Calculations on SnZn3Ni4 (#139) with DFT (r2SCAN) yield a ρλ along the worst axis of 9.05 ×10⁻¹⁶ Ω m².
Calculations on Al2Ti6C(111) surface (#225) (4.7 Å thick film) with PBEsol+SOC yield an electronic DOS in a window of about ±0.2 eV centered on the Fermi energy of 1.248 states/eV per atom, a max. atomic spin moment m_s of 0.588 μ_B and a maximum magnitude of the site-projected orbital moment of 0.010 μ_B.